Crystal; Symmetry; Method; Result
Ta2Nb3O12; Pbcn; r2SCAN; "conventional cell volume (Z = 4) 1239 Å³; volume per atom 18.22 Å³"
La3Te4; I-43d; PBE0; "cell volume (Z = 4) 899.4 Å³; volume per atom 32.12 Å³"
Mg2Rh3In; Cmmm; BEEF-vdW; "unit cell volume 192.9 Å³; number of formula units Z 2"
ScPd2Zn3; P4mm; HSE06; volume of the unit cell (6 atoms) 94.23 Å³
fcc W; -; EAM (force field); unit cell volume (4 atoms) 70.05 Å³
beta-MoGe2; I4/mmm; PBEsol; "cell volume V (6 atoms) 89.13 Å³; volume per atom 14.86 Å³"
Cs2KLi2SiSe2; P-42m; r²SCAN+rVV10; "unit cell volume (32 atoms) 941.4 Å³; volume per atom 29.42 Å³"
Ta2CrMn; Fm-3m; SevenNet-l3i5 (machine-learned potential); cell volume (16 atoms) 234.8 Å³